We ran r²SCAN+U on BaNiPuO6 in C2/c and found that its mean Bader charge (Ba) is 1.70 e, its mean Bader charge (Ni) is 1.46 e, its mean Bader charge (Pu) is 2.74 e and its mean Bader charge (O) is -0.98 e. We ran HSE06 hybrid DFT on an indium dopant on a germanium site in GeO2 glass (⟨…⟩ over sites) (remark: this method missed its lab check; a learned potential made the glass) and found that its vertical level above valence band (charge 0 to -1) is 3.79 eV, its vertical level below conduction band (charge 0 to -1) is 1.43 eV, its vertical level above valence band (charge -1 to 0) is 0.56 eV and its vertical level below conduction band (charge -1 to 0) is 4.66 eV. When BaFeS2O8 in P-1, no. 2 (evaluated at temperature T = 300 K) is calculated with r²SCAN+U, the frequency below which heat is carried in 100 nm grains (50%) is 63 cm-1 and the frequency below which heat is carried in 100 nm grains (90%) is 176 cm-1. We ran r²SCAN with HSE06 band edges on Se on S's site in Cu2SiSeS2 in Imm2 (in the growth that favours it most) and found that its formation energy with Fermi level at valence band top (charge 0) is 0.12 eV. We ran r2SCAN meta-GGA on AuPdNb6 in Pm-3, no. 200 and found that its states at the Fermi level is 1.39 per eV per atom. When Pt on In's site in ZnIn4P4S in R3m is calculated with the study of a defect (r²SCAN+rVV10, against HSE06's band edges), the defect's formation energy in mid-gap, under the growth that favours it is 2.57 eV. We ran r2SCAN meta-GGA on NaBa4Ga2B8O18Br3 in P42nm and found that its energy above hull is 0.0 meV/atom, its cohesive energy is 6.01 eV/atom and its density is 4.25 g/cm³. When In0.5Ga0.5As/In0.4375Al0.5625As0.9375Sb0.0625 on InP(001) is calculated with HSE06 + SOC, the electron barrier from the first layer into the second is 0.540 eV, the hole barrier from the first layer into the second is 0.181 eV, the theoretical first layer's gap is 0.652 eV and the theoretical second layer's gap is 1.37 eV. When Na2MnGe2Se6 in I4/mcm is calculated with vdW-DF2, the spin moment of Mn is 4.16 μB. When Ta2FeBa3O9 in P-3m1, no. 164 is calculated with HSE06 hybrid DFT, the theoretical band gap is 2.27 eV. When NaInTeSe in Cc is calculated with r²SCAN+rVV10, the electron effective mass is 0.23 m_e. We ran r2SCAN meta-GGA on AgRhF4 in C2/c and found that its electron Frohlich coupling is 5.21, its electron polaron binding is 141 meV, its electron polaron mass is 11 m_e, its hole Frohlich coupling is 6.66 and its mean longitudinal polar phonon is 25 meV.